anti-K2NiF4-type Ba₄Bi₂O by HSE06 with spin–orbit coupling → maximum hole effective mass over all directions 4.6 m₀, density-of-states mass m_d* for holes 0.33 m₀, hole effective density of states (Nv) at 300 K 4.7e+18 cm⁻³